Calculated properties

Within r²SCAN+D4+SOC, a 2D form of AlAsSiS (P3m1) (3L) is found to have a cleaving energy of 0.26 J m-2.
A 2D form of HfTiTe4 (P2/m) (1L) was studied in rVV10, where its cleaving energy equals 0.45 J m-2.
Within PET-OMat-S+D3(BJ) (machine-learned potential), a sheet of W2S3Te (P2/m) (3 layers) is found to have a cleaving energy of 0.57 J m-2.
A 2D form of TaGaOCl4 (C2) (1L) was studied in rVV10, where its cleaving energy equals 0.27 J m-2.
A 2D form of WMoSe2Te2 (C2/m) (2L) was studied in HSE06+D3, where its cleaving energy equals 0.39 J m-2.
A 2D form of Hf3PtS8 (P2/m) (2L) was studied in rVV10, where its cleaving energy equals 0.40 J m-2.
Within rVV10, a 2D form of molybdenum ditelluride (P-6m2) (2L) is found to have a cleaving energy of 0.46 J m-2.
Within HSE06+D3, a 2D form of Sb2AsS2 (C2/m) (1L) is found to have a cleaving energy of 0.40 J m-2.
Within r²SCAN+D3(BJ), a 2D form of AgP2BiSe6 (R-3) (1L) is found to have a cleaving energy of 0.29 J m-2.
A sheet of WMo4Se10 (Cm) (2 layers) was studied in r²SCAN+D3(BJ), where its cleaving energy equals 0.47 J m-2.
A 2D form of Ag2BrCl3 (Pm) (2L) was studied in r²SCAN+D4, where its cleaving energy equals 0.22 J m-2.
Within HSE06+D3, a 2D form of Al2Si2P3Br3 (P31m) (3L) is found to have a cleaving energy of 0.16 J m-2.
A 2D form of Ta2W2O11 (R-3m) (1L) was studied in rVV10, where its cleaving energy equals 0.57 J m-2.
A 2D form of AuTlBr4 (C2/m) (3L) was studied in r²SCAN+rVV10, where its cleaving energy equals 0.23 J m-2.
Within r²SCAN+D3(BJ), a 2D form of TaSnS4 (P21/m) (2L) is found to have a cleaving energy of 0.38 J m-2.
A sheet of PbCdBr2I2 (C2/m) (3 layers) was studied in rVV10, where its cleaving energy equals 0.26 J m-2.
A 2D form of NbNi2Te2Se (P21/m) (1L) was studied in rVV10, where its cleaving energy equals 0.46 J m-2.
Within rVV10, a sheet of MnCoSe2 (P-4m2) (4 layers) (remark: doubtful) is found to have a cleaving energy of 0.48 J m-2.
A sheet of LuHCl (R-3m) (3 layers) was studied in r²SCAN+rVV10+SOC, where its cleaving energy equals 0.25 J m-2.
Within r²SCAN+D3(BJ), a 2D form of MoVS4 (C2/m) (2L) is found to have a cleaving energy of 0.50 J m-2.
Within LDA, a 2D form of platinum disulfide (R-3m) (2L) is found to have a cleaving energy of 0.49 J m-2.